First-principles data

When orthorhombic C₂Os (Pmmn) is calculated with r²SCAN+rVV10, the density of states within about 0.4 eV of the Fermi level is 0.280 states/eV per atom.
When rock-salt TiN (Fm-3m) is calculated with vdW-DF-C09, the density of states within about 0.4 eV of the Fermi level is 0.399 states/eV per atom.